DFT results

Rb2Pt3Te4 in Fmmm by r2SCAN+rVV10 → electron effective mass along the a axis 0.33 m0, effective mass of electrons along the crystallographic c axis 0.51 m0, effective electron mass in the b direction 1.1 m0
amorphous Sr0.2Ti0.2O0.6, Cu in an interstitial position (Cu(i)), site-averaged by DFT-HSE06 (remark: this method missed its lab check; a learned potential made the glass; only 2 of 6 sites gave a value) → vertical transition level (0 → +1) relative to the valence band maximum 2.52 eV, EC − Et, vertical transition 0 → +1 2.28 eV, vertical transition level (-1 → 0) relative to the valence band maximum 2.65 eV, EC − Et, vertical transition -1 → 0 2.15 eV
UPbTl2Se4 in P2/m by r2SCAN+rVV10 → density of states effective mass for electrons 1.5 m0, electron effective density of states (Nc) at 300 K 4.8e+19 cm^-3, energy offset of the next same-spin conduction band 0.16 eV, exchange splitting between the conduction band minima of the two spin channels 0.61 eV, hole effective mass 1.9 m0, DOS effective mass m*_DOS (holes) 3.4 m0
BiTlO4 in P21/c by DFT-r2SCAN → αV/3 at 300 K (r2SCAN, full QHA) 4.4 ppm/K, fraction of the positive contribution to thermal expansion canceled by modes with negative Grüneisen parameters at 300 K (r2SCAN) 25 %
InNiMg (10-13) in P63/mmc, without spin polarization by DFT-r2SCAN → work function 3.9 eV
ordered Hf0.5Zr0.5AsTe (0 1 1) in Imm2, outermost layer Te, subsurface As and Hf and, on the other side, outermost layer Te, subsurface As and Zr by DFT-r2SCAN → average surface energy 0.35 J m⁻², mean surface stress (fxx + fyy)/2 (tension positive) 1.2 N/m
chalcopyrite CdSnP2 in I-42d, Co substituting for Sn, 1 in 8 by r2SCAN+rVV10 → cell spin magnetic moment 1 μB, maximum atom-resolved spin moment 1.095 μB
In2NiLa6 in P-62m by DFT-r2SCAN → La 5d partial density of states at the Fermi level per eV per La atom 0.80, La 4f partial density of states at the Fermi level per eV per La atom 0.088, Ni 3d partial density of states at the Fermi level per eV per Ni atom 0.14, In 5s partial density of states at the Fermi level per eV per In atom 0.037, In 5p partial density of states at the Fermi level per eV per In atom 0.45
Cu3MnS4 in Pmn21 by DFT-r2SCAN → copper 3d occupation number per atom 9.6, Cu 3d-band center vs. EF (occupied states) -2.63 eV, manganese 3d occupation number per atom 5.4, Mn 3d-band center vs. EF (occupied states) -2.98 eV, sulfur 3p occupation number per atom 4.8, S 3p-band center vs. EF (occupied states) -3.73 eV
VO(AsO4) in P21/c, at 300 K by r2SCAN+rVV10 → median velocity of phonons carrying heat along the best-conducting direction 2.6 km s⁻¹, median phonon lifetime (heat-carrying modes, κ_max direction) 8.8 ps
Cu2ScYO4 in P-3m1, (0001) in-plane biaxial strain of -2.4% by HSE06+BSE → EB of the lowest-lying direct exciton 0.459 eV, 589 nm refractive index with excitonic contributions included 2.391
Co2NbY2 in Immm by DFT-r2SCAN → volume dependence of the magnetic moment, ∂ln m/∂ln V 5.51, B 92.2 GPa
ordered W0.5Mo0.5S2 in Amm2, F incorporated on the S sublattice (F(S)), Wyck. 4d, x/a = 0, y/b = 0.12, z/c = 0.33 by DFT-HSE06 → ε(+1/0) − Ev 0.67 eV, Ec − ε(+1/0) 0.86 eV
Ni2RuCu in P4/mmm by DFT-r2SCAN → Ni 3d partial density of states at the Fermi level per eV per Ni atom 0.81, Ru 4d partial density of states at the Fermi level per eV per Ru atom 1.22, Cu 3d partial density of states at the Fermi level per eV per Cu atom 0.15
BaCaAl4O8 in Imm2 by DFT-r2SCAN → Ba phonon band center 93 1/cm, Ca phonon band center 202 1/cm, Al phonon band center 490 1/cm, O phonon band center 471 1/cm
InSc3S in Pnma by DFT-r2SCAN → calculated density 4.40 g/cc